Simulation summary

Q: What does r2SCAN give for Li4NpO5 (I4/m)?
A: The energy above the convex hull is 0.0 meV atom⁻¹, the atomization energy per atom is 5.11 eV/atom, the density ρ is 5.86 g/cm³ and the SOC-corrected formation energy is -2.654 eV/atom.